* SrNi2Si2N (I4/mmm): r2SCAN meta-GGA energy above hull 25 meV/atom, cohesive energy 5.03 eV/atom, states at Fermi level 0.32 per eV per atom, unenhanced Sommerfeld coefficient 4.56 mJ/(mol K²), density 5.27 g/cm³
* CoCu$_2$GaSc$_4$ (R-3m), under biaxial strain of -1.2% in the (10-10) plane: PBEsol+DMFT electronic heat capacity coefficient γ 10.456 mJ/(mol K²)
* Ga$_3$HfNi$_4$ (P4/mmm): r2SCAN meta-GGA energy above hull 77 meV/atom, cohesive energy 4.62 eV/atom, states at Fermi level 0.47 per eV per atom, unenhanced Sommerfeld coefficient 8.80 mJ/(mol K²), density 10.03 g/cm³, formation energy with spin-orbit coupling -0.430 eV/atom
* Ba$_2$MgZn$_2$ (C2/c): r2SCAN meta-GGA energy above hull 36 meV/atom, cohesive energy 1.88 eV/atom, states at Fermi level 0.98 per eV per atom, unenhanced Sommerfeld coefficient 11.50 mJ/(mol K²), density 4.38 g/cm³
* GeMnRuV (F-43m): r2SCAN meta-GGA energy above hull 76 meV/atom, cohesive energy 4.81 eV/atom, states at Fermi level 0.14 per eV per atom, unenhanced Sommerfeld coefficient 1.32 mJ/(mol K²), density 9.27 g/cm³
* IrSi$_2$Y$_2$ (C2/m): r2SCAN meta-GGA energy above hull 0.0 meV/atom, cohesive energy 5.99 eV/atom, states at Fermi level 0.36 per eV per atom, unenhanced Sommerfeld coefficient 4.25 mJ/(mol K²), density 7.23 g/cm³, formation energy with spin-orbit coupling -1.041 eV/atom
* BiIn$_2$Sb (P-4m2): PET-OMAD-S (machine-learned potential) lowest optical phonon at the zone centre (negative if imaginary) 32.39 cm⁻¹, mean linear thermal expansion coefficient at 300 K 2.609 10⁻⁶/K, mean Grüneisen parameter at 300 K 0.256, heat capacity at constant pressure at 300 K 97.32 J/(mol K), entropy at 298.15 K 189.92 J/(mol K)
* AgTi$_2$V (P4/mmm): r2SCAN meta-GGA energy above hull 43 meV/atom, cohesive energy 4.22 eV/atom, states at Fermi level 0.71 per eV per atom, unenhanced Sommerfeld coefficient 6.68 mJ/(mol K²), density 6.46 g/cm³
* Mg$_2$NiO$_3$ (P-3m1): r2SCAN+U isochoric heat capacity (50 K) 4.8 J/(mol K), isochoric heat capacity (100 K) 30.0 J/(mol K), isochoric heat capacity (200 K) 85.2 J/(mol K), isochoric heat capacity (298 K) 113.4 J/(mol K), isochoric heat capacity (600 K) 139.2 J/(mol K), isochoric heat capacity (1000 K) 145.8 J/(mol K)
* La$_2$Pd$_9$Sr (R-3m), 12 GPa: PBEsol+DMFT electronic heat capacity coefficient γ 10.90 mJ/(mol K²)
* LiCuO (I4/mmm): r2SCAN, harmonic ratio of the lowest phonon gap's upper edge to its lower (1 if there is no gap) by r2SCAN 1.06, zero-point energy by r2SCAN 64.0 meV per atom, vibrational entropy at 298 K by r2SCAN 61.8 J/(mol K)
* C$_2$Nb$_2$Ta (P4/mbm): PBEsol+DMFT electronic heat capacity coefficient γ 5.900 mJ/(mol K²)
* Ge$_7$Rh$_5$ (I4mm): r2SCAN meta-GGA energy above hull 69 meV/atom, cohesive energy 4.93 eV/atom, states at Fermi level 0.44 per eV per atom, unenhanced Sommerfeld coefficient 12.5 mJ/(mol K²), density 8.74 g/cm³
* B$_2$Co$_2$RhY (Cmmm): r2SCAN meta-GGA energy above hull 31 meV/atom, cohesive energy 5.76 eV/atom, states at Fermi level 0.26 per eV per atom, unenhanced Sommerfeld coefficient 3.66 mJ/(mol K²), density 7.95 g/cm³
* Cu$_5$Ni$_2$ (Immm): PBEsol+DMFT electronic heat capacity coefficient γ 11.585 mJ/(mol K²)
* HfRhCu2 (I4/mmm): r2SCAN meta-GGA energy above hull 0.0 meV/atom, cohesive energy 5.38 eV/atom, states at Fermi level 0.32 per eV per atom, unenhanced Sommerfeld coefficient 3.04 mJ/(mol K²), density 11.93 g/cm³, formation energy with spin-orbit coupling -0.481 eV/atom
* Mg$_4$Sn (Imma): r2SCAN meta-GGA energy above hull 132 meV/atom, cohesive energy 2.04 eV/atom, states at Fermi level 0.36 per eV per atom, unenhanced Sommerfeld coefficient 4.20 mJ/(mol K²), density 3.18 g/cm³, formation energy with spin-orbit coupling -0.023 eV/atom
* amorphous Sn$_{0.59}$Zn$_{0.41}$O$_x$: r2SCAN+rVV10 (remark: a learned potential made the glass) vibrational entropy at 300 K 2.51 k_B per atom, zero-point energy 65.1 meV/atom
* CuNbNi$_{14}$ (P4/mmm): r2SCAN meta-GGA energy above hull 56 meV/atom, cohesive energy 4.73 eV/atom, states at Fermi level 1.11 per eV per atom, unenhanced Sommerfeld coefficient 41.8 mJ/(mol K²), density 9.25 g/cm³
* Pd$_3$Ti$_5$ (P4/mmm): r2SCAN meta-GGA energy above hull 16 meV/atom, cohesive energy 4.93 eV/atom, states at Fermi level 0.64 per eV per atom, unenhanced Sommerfeld coefficient 12.00 mJ/(mol K²), density 7.30 g/cm³
* MnFe6B2 (Immm): r2SCAN meta-GGA energy above hull 148 meV/atom, cohesive energy 4.88 eV/atom, states at Fermi level 0.51 per eV per atom, unenhanced Sommerfeld coefficient 10.80 mJ/(mol K²), density 7.32 g/cm³
* Al$_2$CoFeHf$_2$Pt$_2$ (P-4m2): r2SCAN meta-GGA energy above hull 95 meV/atom, cohesive energy 5.88 eV/atom, states at Fermi level 0.30 per eV per atom, unenhanced Sommerfeld coefficient 5.68 mJ/(mol K²), density 12.41 g/cm³, formation energy with spin-orbit coupling -0.800 eV/atom
* amorphous Zr$_{0.51}$La$_{0.2}$Ta$_{0.19}$Cu$_{0.1}$: r2SCAN meta-GGA (remark: a learned potential made the glass; the alloy has partly unmixed) vibrational entropy at 300 K 5.28 k_B per atom, zero-point energy 20.8 meV/atom
* Nb$_{14}$TiZr (Cmmm): r2SCAN meta-GGA energy above hull 34 meV/atom, cohesive energy 6.24 eV/atom, states at Fermi level 1.48 per eV per atom, unenhanced Sommerfeld coefficient 55.7 mJ/(mol K²), density 8.20 g/cm³